DFT results

Q: What does rVV10 give for rhombohedral H6O2ICl in R3m?
A: The volume of the unit cell (hexagonal axes) is 413.4 Å³ and the number of atoms in the cell is 30.

Q: What does DFT (r2SCAN) give for tetragonal V5B2Te in I4/mcm?
A: The unit cell volume (32 atoms) is 391.4 Å³.

Q: What does DFT (r2SCAN) give for tetragonal NiFeTi2Sb2 in P-4m2?
A: The cell volume (6 atoms) is 101.6 Å³ and the volume per atom is 16.94 Å³.

Q: What does DFT (LDA) give for CaIrO3-type magnesium metagermanate?
A: The unit cell volume (20 atoms) is 178.4 Å³.

Task: estimate the PET-OMAD-S (machine-learned potential) result for hexagonal LuAlO3 (LuAP) in P63/mmc.
Answer: cell volume V (Z = 2) 112.8 Å³

Q: What does DFT (r2SCAN) give for tetragonal Ir6AgNi in P4/mmm?
A: The conventional cell volume is 113.8 Å³ and the number of formula units Z is 1.

Q: What does DFT (r2SCAN) give for orthorhombic PdF4 (palladium tetrafluoride) in P212121?
A: The volume of the conventional unit cell (Z = 4) is 244.4 Å³.

Task: estimate the DFT (r2SCAN) result for orthorhombic CrZr2N3 in Immm.
Answer: volume of the conventional unit cell (Z = 2) 134.9 Å³ and volume per atom 11.24 Å³

Task: estimate the hybrid DFT (HSE06) result for ilmenite-type zinc metatitanate.
Answer: cell volume V (hexagonal axes, Z = 6) 310.5 Å³

Q: What does DFT (r2SCAN) give for orthorhombic Ni2Hf3Ge3 in Cmcm?
A: The conventional cell volume is 508.2 Å³ and the number of atoms in the cell is 32.

Task: estimate the MACE-MPA-0 (machine-learned potential) result for tetragonal ZrAlTe in P4/nmm (remark: doubtful: it relaxed to a cell whose proportions differ from the given one's by over 8%).
Answer: unit cell volume (Z = 2) 132.5 Å³ and volume per atom 22.08 Å³

Task: estimate the DFT-PBEsol result for tetragonal GaO (gallium monoxide) in I4/mmm.
Answer: volume of the conventional unit cell (Z = 4) 109.5 Å³

Task: estimate the MACE-MPA-0 (machine-learned potential) result for tetragonal V8CN in P4/mmm.
Answer: volume of the conventional unit cell 124.5 Å³, number of formula units Z 1 and volume per atom 12.45 Å³

Q: What does DFT-PBEsol give for cubic Zn7Ta in Fm-3m?
A: The cell volume is 464.1 Å³, the number of atoms in the cell is 32 and the volume per atom is 14.50 Å³.

Q: What does PET-OMat-S (machine-learned potential) give for tetragonal AlGaSb2 in P-4m2?
A: The cell volume (4 atoms) is 120.6 Å³.

Q: What does TPSS give for tetragonal In2Ni3W in P4/mmm?
A: The cell volume is 85.99 Å³, the number of atoms in the cell is 6 and the volume per atom is 14.33 Å³.

Task: estimate the PET-OMat-S (machine-learned potential) result for rhombohedral Zn4CdSSe4 in R3m.
Answer: unit cell volume (hexagonal axes) 722.8 Å³ and number of atoms in the cell 30

Task: estimate the DFT (LDA) result for rhombohedral Zn4STe3 in R3m.
Answer: conventional cell volume (hexagonal axes) 612.6 Å³ and number of formula units Z 3

Task: estimate the DFT (r2SCAN) result for SrSmAlO4 in I4mm.
Answer: cell volume V 169.5 Å³, number of atoms in the cell 14 and volume per atom 12.11 Å³

Q: What does HSE06+D3 give for tetragonal CFN in I4mm (remark: doubtful: two programs disagree under rVV10)?
A: The unit cell volume (6 atoms) is 102.3 Å³ and the volume per atom is 17.05 Å³.

Q: What does r2SCAN+U+rVV10 give for Fe3O4 in Imma?
A: The unit cell volume (28 atoms) is 298.5 Å³ and the volume per atom is 10.66 Å³.

Task: estimate the r2SCAN+D4 result for α-molybdenum ditelluride.
Answer: unit cell volume 170.3 Å³, number of atoms in the cell 6 and volume per atom 28.38 Å³

Q: What does DFT (LDA) give for MnCo in Pm-3m?
A: The unit cell volume is 21.45 Å³ and the number of formula units Z is 1.

Q: What does DFT-PBEsol give for rhombohedral NiRu in R-3m?
A: The volume of the conventional unit cell (hexagonal axes) is 72.19 Å³, the number of formula units Z is 3 and the volume per atom is 12.03 Å³.